At the BLYP level, schreibersite (Fe3P) shows a volume of the conventional unit cell (Z = 8) of 377.6 Å³ and a volume per atom of 11.80 Å³. According to PET-OMat-S (machine-learned potential), Ag3Cu2NiSn2 in Pmm2, No. 25 has a volume of the unit cell of 133.7 Å³ and a number of formula units Z of 1. At the DFT (r2SCAN) level, Mo2Be3B2 in C2/m shows a unit cell volume of 130.6 Å³ and a number of atoms in the cell of 14. According to PET-OMat-S (machine-learned potential), Pt3SnSr2 in R-3m, No. 166 has a unit-cell volume (hexagonal axes, 18 atoms) of 394.3 Å³. According to DFT (r2SCAN), K16Mo7O29 in Pm has a cell volume (Z = 1) of 1012 Å³. According to DFT (LDA), Pb2SSe in Amm2 has a unit cell volume of 202.9 Å³ and a number of formula units Z of 2. At the DFT (r2SCAN) level, LaYMgTeSe3 in Pnma shows a unit cell volume (Z = 4) of 845.0 Å³. According to DFT (PBEsol), AuBiIP in R3m, No. 160 has a unit cell volume (hexagonal axes) of 333.1 Å³ and a number of atoms in the cell of 12. According to DFT (r2SCAN), O2Si in C2/m, No. 12 has a volume of the unit cell of 706.2 Å³ and a number of atoms in the cell of 60. According to MACE-MPA-0 (machine-learned potential), double perovskite Ba2MoNiO6 has a cell volume (Z = 4) of 549.3 Å³. According to MACE-MPA-0 (machine-learned potential), HgMg4S2Te3 in R3m, No. 160 has a unit cell volume (hexagonal axes) of 913.6 Å³ and a number of atoms in the cell of 30. According to hybrid DFT (HSE06), Ge2Pd2Sr in I4/mmm, No. 139 has a unit cell volume of 199.7 Å³ and a number of atoms in the cell of 10. According to DFT (r2SCAN), Ta6TiV in P4/mmm, No. 123 has a cell volume V of 139.0 Å³ and a number of atoms in the cell of 8. According to DFT (r2SCAN), Ca2Ni5Si4 in Fmmm has a unit cell volume of 656.9 Å³, a number of formula units Z of 4 and a volume per atom of 14.93 Å³. At the DFT (PBEsol) level, Pd5SbGe in P4/mmm shows a volume of the unit cell of 111.3 Å³ and a number of atoms in the cell of 7. At the DFT (r2SCAN) level, MnNi in Pmmn, No. 59 shows a conventional cell volume (4 atoms) of 41.37 Å³.